Task: estimate the DFT (r2SCAN) result for Heusler Fe2VAl (at 300 K).
Answer: median MFP of heat-carrying phonons 66 nm, median group velocity of heat-carrying phonons 3.7 km/s and median relaxation time τ of the heat carriers 21 ps

Q: What does HSE06 + SOC give for holes in CeTi2O6 (C2/c)?
A: The Seebeck coefficient S at T = 600 K and doping concentration 1e+18 cm⁻³ is 810 μV/K, the Seebeck coefficient S at T = 600 K and doping concentration 1e+19 cm⁻³ is 611 μV/K, the Seebeck coefficient S at T = 600 K and doping concentration 1e+20 cm⁻³ is 414 μV/K and the Seebeck coefficient S at T = 600 K and doping concentration 1e+21 cm⁻³ is 223 μV/K.

Q: What does r²SCAN shifted to the HSE06 gap give for Cd2RuF8 (C2/m, monoclinic)?
A: The computed offset of the absorption onset above the band gap is 0.01 eV, the E_onset (direct absorption, α = 10/μm) is 5.79 eV, the linear absorption coefficient (direct transitions, 589 nm) is 0.00 per μm and the η_max of an ideal 0.5 μm thick solar cell (direct transitions only) is 1.6 %.

Task: estimate the DFT (r2SCAN) result for Mg3GeO (Pm-3m, cubic).
Answer: lowest optical-branch frequency at the BZ center (negative for an imaginary mode) 158.8 cm⁻¹

Q: What does DFT (r2SCAN) give for the Li4Ba3As4(121) surface (Immm, orthorhombic)?
A: The surface energy is 0.61 J m⁻².

Q: What does DFT (PBEsol) give for Ti4B2SnPb (P2/m) (on the lattice of Ti4C2SnPb)?
A: The DOS near E_F (about ±0.2 eV) is 0.335 states/eV per atom.

Q: What does vdW-DF3-opt2 give for hcp titanium?
A: The bulk modulus B is 118 GPa.
As measured, Ti (P63/mmc) has a bulk modulus of 107.7 GPa (293 K).

Task: estimate the r²SCAN+rVV10 shifted to the HSE06 gap result for BaPbSiS4 (P21/m).
Answer: refractive index extrapolated to infinite wavelength 2.44, clamped-ion dielectric permittivity ε(∞) 5.96, real refractive index (589 nm) 2.58, Δn(λ → ∞) 0.077, optical birefringence at 589 nm 0.084 and Abbe value 14

Task: estimate the DFT (r2SCAN) result for B2 LiTl.
Answer: color coordinate L* 97, a* (CIELAB colour) 0.00, colour coordinate b* 1 and CIELAB chroma C* 1

Q: What does optB86b-vdW give for SbI2Cl7 (P-1, triclinic)?
A: The V/N is 32.2 Å³ per atom.

Q: What does PET-MAD-S 1.6 (machine-learned potential) give for Ba4Cu2AsP (P2/m)?
A: The enthalpy of formation is -0.63 eV/atom.

Task: estimate the r²SCAN + SOC result for MnAu8 (I4/mmm).
Answer: magnetocrystalline anisotropy energy per unit volume 0.36 MJ/m³ and E_MAE 0.35 meV per magnetic atom

Task: estimate the DFT (r2SCAN) result for RbErO2 (R-3m, rhombohedral) (at 300 K).
Answer: percentage ratio of third-order to harmonic forces under classical thermal sampling 18, percentage of the inverse lifetime of heat-carrying phonons due to four-phonon collisions 13 and percentage of lattice thermal conductivity from wave-like tunnelling 2

Task: estimate the DFT (r2SCAN) result for Rb3TlOs2O8 (P-3m1, trigonal).
Answer: magnitude of m_s(Os) with SOC 0.64 μB and magnitude of m_s(O) with SOC 0.16 μB

Q: What does DFT (r2SCAN) give for ErNiGa (Pnma, orthorhombic)?
A: The temperature coefficient of resistivity at room temperature is 0.35 % per K, the electrical resistivity at 77 K is 8.5 μΩ·cm, the resistivity of a 8 nm nanowire along the most favorable of the three axes at room temperature is 46 μΩ·cm, the current-weighted MFP at room temperature is 4.0 nm, the Drude lifetime τ_D at room temperature is 8.4 fs and the electron thermal conductivity k_e at room temperature (WF law) is 17 W/(m K).

Q: What does DFT (PBEsol) give for a Cd_Sn center (next to 3 Cu and 3 Ni) in Ni2AuCuSn4 (P-3m1, trigonal) (1 in 16)?
A: The substitution energy is 0.71 eV.

Q: What does revTPSS give for Cu2CaGeS4 (I-42m) (remark: doubtful: it includes the strain energy of another functional's geometry)?
A: The enthalpy of formation is -0.69 eV/atom.

Q: What does hybrid DFT (HSE06) give for the (C_O–C_O) defect complex in α-quartz silica (P3221, trigonal) (remark: the host may rearrange around C_O–C_O(+2))?
A: The binding energy E_b (energy released on pairing) for C_O⁰ + C_O⁺² -> (C_O–C_O)⁺² is 4.92 eV.

Task: estimate the r²SCAN shifted to the HSE06 gap result for AgAsS (Pnma).
Answer: refractive index n_a at 589 nm 3.34, index of refraction for b-polarized light (589 nm) 3.00 and refractive index n_c at 589 nm 3.24

Q: What does DFT (r2SCAN) give for ScTa2Pt9 (P4/mmm, tetragonal)?
A: The Sc-site V_zz is 0.47 ×10²¹ V/m², the η_Q(Sc) is 0.00, the size of the Sc NMR quadrupolar coupling C_Q is 2.51 MHz, the highest-frequency Sc NQR line is 0.539 MHz and the η_Q(Ta) is 0.00.

Q: What does hybrid DFT (HSE06) give for a Se_As center (site 4 of 5) in In7GaAs5Sb3 (Pm, monoclinic) (1 in 10) (remark: doubtful)?
A: The substitution energy is 0.14 eV.

Task: estimate the revTPSS result for TiTaCo2Al4 (Pmm2, orthorhombic).
Answer: DOS near E_F (about ±0.2 eV) 0.387 states/eV per atom

Q: What does DFT (PBEsol) give for Ca2Cd2P3 (C2/m, monoclinic)?
A: The V/N is 21.6 Å³ per atom.

Q: What does DFT (r2SCAN) give for Yb2Ga (Pnma)?
A: The n(Ga 4p) per atom summed over filled states is 2.2 and the centroid of the occupied Ga 4p PDOS (E_F = 0) is -1.45 eV.